First-principles data

At the r2SCAN+rVV10 level, Rb2NaNpCl6 in P21/c shows a saturation magnetic polarisation Js of 0.15 T.
According to r2SCAN+U, TiFe3O6 in P1, no. 1 has a saturation magnetic polarisation Js of 0.45 T.
At the r2SCAN level, MnTi in Pm-3m, no. 221 shows a saturation magnetic polarisation Js of 0.40 T and a spin polarisation P(EF) of -76 %.
According to r2SCAN+U, CeAgCs2I6 in Fm-3m, no. 225 has a saturation magnetic polarisation Js of 0.025 T.
According to r2SCAN, CoPdCu in P4/nmm has a saturation magnetic polarisation Js of 0.66 T and a spin polarisation P(EF) of -65 %.
At the r2SCAN level, RuCo2Sc6 in Immm, no. 71 shows a saturation magnetic polarisation Js of 0.008 T and a spin polarisation P(EF) of -18 %.
According to r2SCAN, hexagonal Laves phase Fe2Ti has a saturation magnetic polarisation Js of 1.00 T and a spin polarisation P(EF) of -11 %.
According to r2SCAN+rVV10, ZnCe4Se3 in Pm-3m, no. 221 has a saturation magnetic polarisation Js of 0.12 T.
According to r2SCAN, Np3Se5 in Pnma, no. 62 has a saturation magnetic polarisation Js of 0.62 T.
Measurements on Mn3O4 (I41/amd) find a saturation magnetisation of 0.274 T (body-centred tetragonal, 0 K). At the r2SCAN+U level, Mn3O4 in I4_1/amd, no. 141 shows a saturation magnetic polarisation Js of 0.00 T and a FM stabilisation energy against the most favourable competing order of -44 meV per magnetic atom.
At the r2SCAN+rVV10 level, Pd3V4Te16 in C2/m shows a saturation magnetic polarisation Js of 0.002 T and a spin polarisation P(EF) of 11 %.
According to r2SCAN+U, Sn2NpLiCl8 in P-1, no. 2 has a saturation magnetic polarisation Js of 0.13 T.
At the r2SCAN+U level, UPbF6 in Fm-3m, no. 225 shows a saturation magnetic polarisation Js of 0.12 T.
At the r2SCAN level, Pu3PbTl4O12 in Im-3m, no. 229 shows a saturation magnetic polarisation Js of 0.21 T.
According to r2SCAN, Al2AuMn in P4/mmm, no. 123 has a saturation magnetic polarisation Js of 0.61 T and a spin polarisation P(EF) of -24 %.
According to r2SCAN, Hf4Co3Ru in I4/mmm has a saturation magnetic polarisation Js of 0.27 T and a spin polarisation P(EF) of 64 %.